Computed values

Formula	Space group	Case	Method	Remark	Result
Ba₂NbO(PO₄)₂F	P2₁, no. 4	-	r2SCAN	-	E_above_hull 0.0 meV atom⁻¹; E_coh per atom 5.97 eV per atom; crystallographic density Dx 4.27 g/cc
YGa₃B₄O₁₂	R32, no. 155	at 16 gigapascals	CHGNet 0.3.0 (machine-learned potential)	-	atomic volume 9 Å^3/atom
In₃PuBr₆	P2₁/c, no. 14	-	r2SCAN+U	-	minimum Pu–Br interatomic distance 2.88 Å; minimum In–Br interatomic distance 3.18 Å
CaSc₂MgAu₄	R3̄m, no. 166	-	r2SCAN	-	volume-specific absorption cross-section σ_abs/V of a small sphere in H₂O (400–700 nm) 28 μm²/μm³; volume-specific absorption cross-section σ_abs/V of a small sphere in H₂O (700–1350 nm) 5.4 μm²/μm³
1T-SnSe2	P-3m1	Nb on Sn's site	DD-RSH-CAM	-	donor level (+1/0) above Ev 0.69 eV; donor level (+1/0) below Ec 0.76 eV
wurtzite beryllium selenide	-	-	r2SCAN	-	elastic tensor component C11 161 GPa; elastic tensor component C12 46.1 GPa; elastic tensor component C13 29.4 GPa; elastic tensor component C33 185 GPa; elastic tensor component C44 47.1 GPa
KNbₓSb₁₋ₓO₃ (x = 0.75)/KTaO₃ on SrTiO₃(001)	-	-	a dielectric-dependent hybrid + SOC	this method failed a lab check: barrier for electrons	conduction band offset ΔEc (positive if lower in KNb₀.₇₅Sb₀.₂₅O₃) 0.594 eV
HgSiPH	P3m1, no. 156	-	r2SCAN+rVV10	-	VBM-referenced center of mass of the occupied H 1s partial DOS -5.22 eV